crystal & space group & case & theory & remark & result \\
\hline
P-6m2 NbN(10-10) on I4/mmm Ca4As2O(001) & - & - & r²SCAN+rVV10 & - & minimum distance across the interface d_min 2.62 Å; interfacial dipole shift 2.06 eV \\
Al₃SbAs₂ & No. 164 & P3̄m1 site ordering, fraction of unlike pairs = 33% & hybrid DFT (HSE06) & - & density of states N(E) averaged over approximately E_F ± 0.4 eV 0.260 states/eV per atom \\
Ca₂GeB₂O₇ & No. 113 & temp. 600 K & DFT (r2SCAN) & - & phonon thermal conductivity along the a axis 4.0 W m⁻¹ K⁻¹; phonon thermal conductivity along b 4.0 W m⁻¹ K⁻¹; κ_L along c 3.1 W m⁻¹ K⁻¹ \\
NiPd2 & C2/m & - & DFT (r2SCAN) & - & average Bader volume of Ni 10.9 Å³; average Bader volume of Pd 15.3 Å³ \\
Ti₂Pt & No. 139 & - & rev-vdW-DF2 & - & E_f -0.74 eV per atom \\
SrCoAgP & No. 129 & - & DFT (r2SCAN) & - & product of resistivity and electron mean free path along the least favourable axis 145 ×10⁻¹⁶ Ω m² \\
SmCrTeO₆ & No. 163 & - & r²SCAN+U shifted to the HSE06 gap & 4f levels left out & direct absorption onset at α = 1 μm⁻¹ 4.76 eV; theoretical energy difference ΔE (absorption onset minus band gap) 0.28 eV; direct absorption coefficient at 589 nm 0.00 per μm; ideal solar cell efficiency η (thickness L = 0.5 μm, direct absorption) 0.0 % \\
Sr₃PbAl₂Sb₂O₁₂ & No. 224 & - & DFT (r2SCAN) & - & E_f -2.55 eV per atom \\
CeAuPb & P63/mmc & - & DFT (r2SCAN) & - & net spin moment 0.00 Bohr magnetons per atom \\
C12H14Br2N2O4Zn & P-1 & - & r²SCAN+rVV10 shifted to the HSE06 gap & - & direct absorption onset at α = 1 μm⁻¹ 4.24 eV; theoretical energy difference ΔE (absorption onset minus band gap) 0.04 eV; direct absorption onset at α = 10 μm⁻¹ 4.54 eV; direct absorption coefficient at 589 nm 0.00 per μm; ideal solar cell efficiency η (thickness L = 0.5 μm, direct absorption) 0.0 % \\
Ca₃Ta₂O₈ & No. 64 & - & DFT (r2SCAN) & - & modulus of rigidity 40.9 GPa; Young's modulus (Y) 106 GPa; Poisson coefficient 0.30; ρ 5.13 g/cm³; bulk modulus 86.4 GPa; universal elastic anisotropy (A_U) 0.27 \\
CsLiHfS₃ & No. 63 & - & DFT (r2SCAN) & - & electron effective mass along [001] 0.32 m0; electron m* (∥ a) 0.49 m0 \\
NbV3Mo2Si2 & Pmm2 & - & PBEsol+DMFT & - & long-time d-shell moment in the paramagnet (maximum over sites) 0.190 μ_B; largest instantaneous d-shell magnetic moment 1.865 μ_B; effective mass enhancement 1.209 \\
hexagonal GaP & - & Ga monovacancy (VGa) & r²SCAN with HSE06 band edges & further charges may be stable & transition level (1+/2-) above E_v 0.76 eV; transition level (1+/2-) below E_c 1.40 eV; triple acceptor level (2-/3-) above E_v 1.21 eV; triple acceptor level (2-/3-) below E_c 0.95 eV \\
Ba₆IrPdAu₂ & No. 146 & - & DFT (r2SCAN) & - & elastic stiffness constant C15 -0.6 GPa \\
ThNI & No. 129 & I-site O (OI), growth conditions most conducive to defect formation & r²SCAN+rVV10 with HSE06 band edges & - & charge-state +1 formation energy (E_F at the VB maximum) 2.29 eV; charge-state -1 formation energy (E_F at the VB maximum) 4.29 eV \\
Mg4Nb2O9 & P-3c1 & holes & HSE06 + spin-orbit coupling & - & peak thermoelectric power factor per relaxation time at 300 K 17 ×10¹⁰ W/(m K² s); peak thermoelectric power factor per relaxation time at 600 K 24 ×10¹⁰ W/(m K² s); peak thermoelectric power factor per relaxation time at 900 K 23 ×10¹⁰ W/(m K² s) \\
YbAu₂ & No. 139 & - & hybrid DFT (HSE06) & - & theoretical electronic band gap 0.00 eV \\
Rb2ReF6 & P-3m1 & - & DFT (r2SCAN) & - & in-plane (ab) electron effective mass 22 m0 \\
Mn₃Sb₄(N₂H₄)₂(OH)₂S₈ & No. 2 & - & hybrid DFT (HSE06) & - & theoretical electronic band gap 2.12 eV \\
MoSi₂O₆(100) surface & No. 15 & top layer O, then Mo, from the bulk band edges & r²SCAN+U & - & surface ionization potential 5.83 eV \\
wurtzite BeO & No. 186 & O-vacancy-assisted migration of O-site N, 1- charge state & DFT (r2SCAN) & only the highest hops were relaxed with spin polarisation & highest transition state energy for dopant hopping 5.14 eV \\
SrTe₃ & No. 123 & - & r²SCAN+rVV10 & - & average Bader charge of Sr 1.47 e; average Bader charge of Te -0.49 e \\
Fe(N₂H₄)(PO₄) & No. 56 & - & hybrid DFT (HSE06) & - & theoretical electronic band gap 3.41 eV \\
BaSrAs2 & P-62m & - & r²SCAN+rVV10 and r²SCAN & - & α_e 0.910; electron polaron binding energy 19 meV; e⁻ polaron eff. mass 0.36 m0; Fröhlich polaron coupling constant for holes 1.21; binding energy of the hole polaron 25 meV; polaron-renormalized hole effective mass 0.88 m0 \\
LiY₃Te₄ & No. 139 & wavelength: 633, thickness: 10 & PBEsol, for the best-conducting or the mean polarisation & - & lowest plasmon resonance energy (max-conductivity or avg. polarization) 1.41 eV \\
AcOI & No. 129 & - & r²SCAN+rVV10 & - & E_f -3.11 eV per atom \\
TaB2 on Si(110) & - & - & r²SCAN with HSE06 band edges & this method failed its lab check & n-type SBH 0.52 eV; p-type SBH 0.60 eV \\
Na₂MnSnCl₆ & No. 146 & - & hybrid DFT (HSE06) & - & maximum atom-resolved spin moment 4.620 μ_B \\
RbNa2Ge2Br7 & Imm2 & - & r²SCAN+rVV10 & - & V_zz at the Rb nucleus -0.51 ×10²¹ V/m²; η of the EFG at Rb 0.34; absolute value of eQV_zz/h at the rubidium nucleus 1.64 MHz; max. NQR freq. (Rb) 0.835 MHz; V_zz at the Na nucleus 0.40 ×10²¹ V/m²; η of the EFG at Na 0.95 \\
Li₂PbF₆ & No. 146 & - & PBEsol+D3 & - & effective mass of electrons 1.04 m0 \\
Ca2PtB10 & Pbam & - & DFT (r2SCAN) & - & absorptive part of the interband relative permittivity at 0.5 eV 3.2; absorptive part of the interband relative permittivity at 0.75 eV 1.6; absorptive part of the interband relative permittivity at 1 eV 1.3; absorptive part of the interband relative permittivity at 1.25 eV 2.3; absorptive part of the interband relative permittivity at 1.5 eV 6.9; absorptive part of the interband relative permittivity at 2 eV 14 \\